interface of InP with InP₀.₆₂₅As₀.₃₇₅ (substrate: InP(001)) / HSE06+SOC / electron barrier from InP into InP0.625As0.375 -0.173 eV / hole barrier from InP into InP0.625As0.375 -0.255 eV / theoretical bandgap of InP 1.384 eV / theoretical bandgap of InP0.625As0.375 0.956 eV
Co2Ga3 (P-3m1) / r2SCAN / shear modulus of elasticity 76 GPa / Young's modulus E 193 GPa
MgHg3Te4 (P-43m), electrons / HSE06+SOC / absolute Seebeck coefficient S(T = 600 K) at doping level N = 1e+18 cm⁻³ -222 uV/K / absolute Seebeck coefficient S(T = 600 K) at doping level N = 1e+19 cm⁻³ -88 uV/K
Sr₃MnN₃ (10-10) (P6₃/m, hexagonal), outermost layer Sr, subsurface N and Sr / r2SCAN / isotropic surface stress f (tensile positive) 0.8 N/m
Zr₂S₃Se, Cl_S (site 1 of 3) in a sheet, 1/18 substitution / HSE06 / theoretical maximum gap around the Fermi energy 1.649 eV / theoretical HOMO-LUMO gap 0.000 eV
BiCdS₂Br (C2/m, monoclinic), N_S, 4i site, fractional coordinates 0.08, 0, 0.76, growth regime where this defect forms most readily / r2SCAN with HSE06 band edges (remark: further charges may be stable) / formation energy in the 0 charge state with the Fermi level at the valence band maximum 3.69 eV / formation energy in the -1 charge state with the Fermi level at the valence band maximum 4.02 eV
Pd9InBi2 (P4/mmm) / r2SCAN / CIE 1976 lightness 85 / a* (CIELAB colour) 0.00 / b* value 1 / chroma C* 1
zinc gallium oxide (Imma, orthorhombic), Li_Zn, Δμ at the growth limit of lowest defect ΔHf / r2SCAN with HSE06 band edges (remark: further charges may be stable) / midgap formation energy 1.07 eV
CdY₂Ag (P4/mmm, tetragonal), +2.4% biaxial strain in (001), no Poisson relaxation / r2SCAN / electronic density of states near the Fermi level (within about 0.2 eV) 0.749 states/eV per atom / ⟨vF⟩ 3.882 10⁵ m/s / strain energy per atom 12.34 meV per atom / direction-averaged in-plane stress σip (positive for tension) 3.206 GPa
SbBN2 (P-4m2) / LDA (remark: doubtful: it relaxed to a cell whose proportions differ from the given one's by over 8%) / theoretical energy band gap 0.00 eV
Pu₂TaRh₉ (P-3m1, trigonal) / r2SCAN+D3(BJ)-ATM / electronic density of states near the Fermi level (within about 0.4 eV) 1.872 states/eV per atom
Mn₂Se₂S (R-3m, rhombohedral) / r2SCAN+rVV10 / first-neighbor distance r(Mn–Se) 2.49 Å / first-neighbor distance r(Mn–S) 2.58 Å
titanium(IV) fluoride (Pnma, orthorhombic) / r2SCAN+rVV10 / titanium 3d occupation number per atom 1.7 / titanium 3d band centre (filled states only, valence band top at zero) -2.59 eV / fluorine 2p occupation number per atom 5.5 / fluorine 2p band centre (filled states only, valence band top at zero) -1.58 eV
Li₃Cr₄O₈ (P1, triclinic) / r2SCAN+U / largest atom-resolved magnetic moment 2.39 μB / μ0M 0.42 T / energetic preference for ferromagnetism over the lowest-lying alternative ordering -24 meV per magnetic atom
Zn₂Sn₂Se₃Te (Cm, monoclinic) / AM05 / V/N 26.8 A^3/atom
HfTaNb (I4mm, tetragonal) / r2SCAN / formation energy from the elements 0.07 eV atom⁻¹
CaRhAu (Imma, orthorhombic) / r2SCAN / net spin moment 0.00 μB/atom
AlP(001)–Li interface / r2SCAN / interfacial energy -1.59 J/m^2
Ag2CuF4 (C2/m) / r2SCAN / first-neighbor distance r(Cu–F) 1.87 Å / first-neighbor distance r(Ag–F) 2.34 Å
polar orthorhombic hafnium(IV) oxide (Pca2₁, orthorhombic), La_Hf-Mg_Hf / PBE0 (remark: the host may rearrange around La_Hf–Mg_Hf(+1)) / (+/0) charge transition level above the VBM 0.98 eV
zirconium(IV) silicate (I4₁/amd, tetragonal), Al_Si / HSE06 / net magnetic moment of the defect with charge +1 2 μB / net magnetic moment of the defect with charge 0 1 μB / net magnetic moment of the defect with charge -1 0 μB
NbTa2SiC4 (P3m1) / PET-MAD-S 1.6 (machine-learned potential) (remark: without LO-TO splitting) / highest-frequency Γ mode without LO–TO splitting 789 cm⁻¹
Sr₃TiAl₂O₉ (P-3m1, trigonal) / HSE06 / lowest zone-center optical phonon frequency (negative if imaginary) 125.2 cm⁻¹
CrMnB₃ (Cmcm, orthorhombic) / r2SCAN / net spin moment 0.00 μB/atom
ZrZn₃ (P6₃/mmc, hexagonal) / r2SCAN / unscreened plasma frequency 4.16 eV / RMS Fermi velocity 4.96 ×10⁵ m/s / resistivity–mean free path product (ρλ) 15.8 ×10⁻¹⁶ Ω m² / minimum unscreened plasma frequency 4.02 eV / ħω_p (max) 4.23 eV / ρλ along the most favorable axis 15.5 ×10⁻¹⁶ Ω m²
CuCd₂AlS₄ (11-1) (Cm, monoclinic) / r2SCAN / γ_surf 0.41 J/m^2
La₃SbO₃ (C2/m, monoclinic) / r2SCAN / Pugh's ratio B/G 2.41 / longitudinal elastic wave velocity (vl) 4.62 km/s / shear wave velocity 2.39 km/s / average elastic wave velocity vm 2.67 km/s / Debye temperature θD 283 K / theoretical minimum κL 0.66 W/(m K)
C₁₀H₁₅N₃O₄ (Pc, monoclinic) / r2SCAN+rVV10 shifted to the HSE06 gap / n∞ 1.84 / optical dielectric constant 3.38 / index of refraction n for 589 nm light 2.04 / zero-frequency electronic birefringence Δn(0) 0.555 / Δn(589 nm) 0.924 / Abbe value 2.9
Cs₂LiAlBi₂ (Ibam, orthorhombic) / r2SCAN+rVV10 / formation energy relative to the convex hull 0.0 meV per atom / cohesive energy 2.55 eV atom⁻¹ / density ρ 5.51 g/cm3 / formation energy with SOC -0.533 eV atom⁻¹
TlCaP₃O₉ (P-6c2, hexagonal) / r2SCAN / principal component of the electric field gradient at the thallium site 4.93 ×10²¹ V/m² / EFG asymmetry (Tl) 0.00 / principal component of the electric field gradient at the calcium site -0.73 ×10²¹ V/m² / EFG asymmetry (Ca) 0.00 / Ca NQCC (absolute value) 0.720 MHz / highest Ca NQR frequency 0.154 MHz
P21/m HfTe3(10-1) on R-3m AgScO2(01-12) / r2SCAN+rVV10 with HSE06 band edges (remark: this method failed a lab check: a barrier's change between two metals on one substrate) / electron injection barrier 1.66 eV / hole injection barrier 1.86 eV
RbLi2ScSb2 (P-3m1) / r2SCAN+rVV10 shifted to the HSE06 gap / n∞ 3.32 / optical dielectric constant 11.0 / index of refraction n for 589 nm light 3.08 / zero-frequency electronic birefringence Δn(0) 0.553 / Δn(589 nm) 0.439 / energy at which direct absorption first reaches 1 per micrometre 1.14 eV